First-principles data

Ca2BiAlO6 [P21/c]
functional: hybrid DFT (HSE06)
computed Eg^dir: 3.35 eV
computed band gap with SOC: 3.25 eV
computed smallest same-k valence-to-conduction gap with SOC: 3.38 eV

AlH4 [P-31m]
functional: hybrid DFT (HSE06)
computed Eg^dir: 5.30 eV
computed band gap with SOC: 5.18 eV

KAgH2 [I-42d]
functional: hybrid DFT (HSE06)
computed Eg^dir: 3.91 eV
computed band gap with SOC: 3.16 eV

Mn2Na2OSe2 [I4/mmm]
functional: hybrid DFT (HSE06)
computed Eg^dir: 3.13 eV

In2CdGeAs4 [I-42m]
functional: HSEsol
computed Eg^dir: 0.47 eV
mass density: 5.69 g/cc
energy above the convex hull of competing phases: 6 meV atom⁻¹

GaInSeS [R3m]
functional: HSE06+D3
computed Eg^dir: 1.69 eV
mass density: 5.01 g/cc
energy above the convex hull of competing phases: 42 meV atom⁻¹

BiTlK2Cl6 [R3]
functional: r2SCAN+rVV10
computed Eg^dir: 3.48 eV
computed band gap with SOC: 2.24 eV

BaV10O17 [C2/c]
functional: hybrid DFT (HSE06)
computed Eg^dir: 1.99 eV

Sr2SiSe2S2 [P21/m]
functional: r2SCAN+rVV10
computed Eg^dir: 3.01 eV

Li2ZrF6 [P-31m]
functional: r2SCANh
computed Eg^dir: 8.75 eV

GdEu2SbO6 [I4/m]
functional: DFT (r2SCAN)
computed Eg^dir: 0.48 eV
computed band gap with SOC: 0.27 eV

AlCuNa2F7 [Imma]
functional: hybrid DFT (HSE06)
computed Eg^dir: 4.40 eV

MgCuAs2O7 [P2_1/c]
functional: hybrid DFT (HSE06)
computed Eg^dir: 4.31 eV

B5AsN4 [P1]
functional: r2SCAN+rVV10
computed Eg^dir: 2.35 eV

OsNa4N3 [Cc]
functional: hybrid DFT (HSE06)
computed Eg^dir: 1.79 eV

AcNaCs2I6 [Fm-3m]
functional: hybrid DFT (HSE06)
computed Eg^dir: 4.65 eV
computed band gap with SOC: 4.39 eV
computed smallest same-k valence-to-conduction gap with SOC: 4.39 eV

Zr3O3N2 [Cm]
functional: hybrid DFT (HSE06)
computed Eg^dir: 4.12 eV
computed band gap with SOC: 3.87 eV

Al8BeZn3O16 [P6_3mc]
functional: DFT (r2SCAN)
computed Eg^dir: 4.98 eV

Ba2(H2PO3)2(C2O4) [C2/c]
functional: hybrid DFT (HSE06)
computed Eg^dir: 5.48 eV
computed band gap with SOC: 5.42 eV

HfFeMnN3 [Cm]
functional: DFT (r2SCAN)
computed Eg^dir: 0.91 eV

ThInLiBr6 [P-31c]
functional: hybrid DFT (HSE06)
computed Eg^dir: 3.78 eV
computed band gap with SOC: 3.50 eV
computed smallest same-k valence-to-conduction gap with SOC: 3.72 eV

TiCr2S4 [C2/m]
functional: hybrid DFT (HSE06)
computed Eg^dir: 0.52 eV

ZrSm3Li3Se8 [R-3m]
functional: hybrid DFT (HSE06)
remark: 4f levels left out
computed Eg^dir: 1.78 eV

Ba6Te3Se2S [C2/m]
functional: r2SCAN+rVV10
computed Eg^dir: 2.04 eV
computed band gap with SOC: 1.71 eV